DFT results

| formula | space group | method | volume [Å³/atom] |
|---|---|---|---|
| Cs2KMoBr6 | Fm-3m, cubic | r2SCAN+U+rVV10 | 36.2 |